Computed values

| formula | space group | functional | remark | calculated band gap of the insulating spin channel [eV] |
|---|---|---|---|---|
| U₂SmK₃S₆ | C2/m, no. 12 | r2SCAN+rVV10 | 4f levels left out | 3.08 |
| SnFe₂CsCl₈ | C2/m, no. 12 | r2SCAN+U+rVV10 | - | 3.82 |
| Ag₃Li₄NaF₁₂ | Im3̄, no. 204 | r²SCAN | - | 1.94 |
| PdNa₃O₄ | P2/c, no. 13 | r²SCAN | - | 1.83 |
| VO₂(B) | C2/m, no. 12 | r2SCAN+U | - | 3.87 |
| SrMo₂P₃O₁₂ | R3̄c, no. 167 | r²SCAN | - | 4.36 |
| La2CuIrO6 | P21/c | r²SCAN | - | 2.59 |
| IrNa₅O₆ | C2/m, no. 12 | r²SCAN | - | 1.11 |